DFT results

compound & symmetry & case & theory & remark & result \\
\hline
La$_{4}$PSbAs$_{2}$ & Cmmm, No. 65 & - & TM & - & DOS near E$_{F}$ (about ±0.2 eV) 0.105 states/eV per atom \\
Rb$_{4}$TlNi$_{3}$F$_{12}$ & Im$\bar{3}$m, No. 229 & - & r2SCAN+U & - & E$_{hull}$ 58 meV atom⁻¹; D$_{calc}$ 5.22 g/cm³; DFT+SOC formation energy -2.532 eV/atom \\
MnIn$_{2}$Zr$_{2}$S$_{6}$ & C2/m, No. 12 & (001) facet, outermost layer a half layer of In, subsurface 3 S & r2SCAN meta-GGA & - & displacement of surface indium atoms away from the middle of the slab -0.39 Å \\
MgZrCr & P4/nmm, No. 129 & - & r2SCAN meta-GGA & The state that began with all its spins parallel has lost its moments, and lies 290 meV per spin above this order in r2SCAN, which is far less than parallel spins do in the model. So its spins don't follow the model, and none of these values can be relied on & site-averaged Cr spin moment (incl. induced contributions) 2.07 μ_B \\
NiPd2 & Pnma & - & r2SCAN meta-GGA & - & resistivity × MFP, worst axis 13.2 ×10⁻¹⁶ Ω m²; degree of spin polarization of the current 60 % \\
MnCo$_{5}$Al$_{4}$ & R$\bar{3}$m, No. 166 & - & r2SCAN meta-GGA & the magnetic order is undecided & largest local moment 3.23 μ_B; magnetisation μ$_{0M}$ 0.00 T; spin polarization ratio at the Fermi energy (absolute value) 0.00 %; energy gain of the FM state over the most stable alternative spin configuration -3 meV per magnetic atom \\
Cu3VTe3Se & R3m & at 600 K & r2SCAN meta-GGA & - & lattice heat conductivity 2.7 W m-1 K-1; lattice contribution to thermal conductivity in the isotopically pure limit 2.8 W m-1 K-1; lattice thermal conductivity of a polycrystal with 100 nm grains 1.8 W m-1 K-1; thermal diffusivity α (lattice only) 1.7 mm²/s; volumetric specific heat at constant volume 1.65 MJ/(m³ K); specific-heat-weighted anharmonic phonon linewidth in percent of frequency 3.8 \\
In$_{4}$GaAs$_{5}$ & Imm2, No. 44 & ε_[100] = -3%, uniaxial & DFT (PBEsol) & - & lowest optical phonon frequency at Γ (imaginary shown as negative) 42.64 cm^-1 \\
Zn$_{2}$Sn$_{2}$AsP$_{3}$ & C2, No. 5 & Zn vacancy, under the most favorable growth conditions for the defect & r2SCAN with HSE06 band edges & - & charge-state +2 formation energy (E$_{F}$ at the VB maximum) 1.20 eV; charge-state +1 formation energy (E$_{F}$ at the VB maximum) 1.59 eV; charge-state -2 formation energy (E$_{F}$ at the VB maximum) 3.16 eV \\
O3-NaScO$_{2}$ & R$\bar{3}$m, No. 166 & - & r2SCAN meta-GGA & - & shear modulus of elasticity 79.6 GPa; Young modulus 194 GPa; Poisson's ratio ν 0.22; D$_{calc}$ 3.56 g/cm³; B 111 GPa; universal anisotropy index (5G_V/G$_{R}$ + K$_{V}$/K$_{R}$ − 6) 0.62 \\
Hf$_{5}$CrN$_{6}$ & P2/m, No. 10 & neutral interstitial N, 24-atom host supercell & HSE06 hybrid DFT & - & DOS near E$_{F}$ (about ±0.4 eV) 0.204 states/eV per atom; spin polarization near E$_{F}$ -14.39 %; total spin moment per cell 4.396 μ_B \\
MnPt$_{5}$Cu$_{2}$ & I4/mmm, No. 139 & - & r2SCAN meta-GGA & - & principal EFG component V$_{zz}$ at the Mn site -0.49 ×10²¹ V/m²; EFG asymmetry parameter η at the Mn site 0.00; size of the Mn NMR quadrupolar coupling C$_{Q}$ 3.87 MHz; position of the highest-frequency peak in the manganese NQR spectrum 1.16 MHz; principal EFG component V$_{zz}$ at the Cu site -0.48 ×10²¹ V/m²; EFG asymmetry parameter η at the Cu site 0.00 \\